Q: What does r²SCAN give for TiGeSi (space group C2/c) (at 300 K) (remark: metallic, and in good metals electrons carry most of the heat; the lattice part leaves out scattering by electrons, so may be too high)?
A: The electronic thermal conductivity by Wiedemann Franz at 300 K is 55 W/(m K), the lattice thermal conductivity (a) is 9.8 W/(m K), the lattice thermal conductivity (b) is 8.7 W/(m K) and the lattice thermal conductivity (c) is 14 W/(m K).

Task: estimate the r²SCAN with HSE06 band edges result for a Mg interstitial in Mg₂ZnO₃ (space group Cmc2₁) (at the chemical potential limit most favorable to the defect) (remark: further charges may be stable).
Answer: formation energy with Fermi level at valence band top (charge +2) -2.35 eV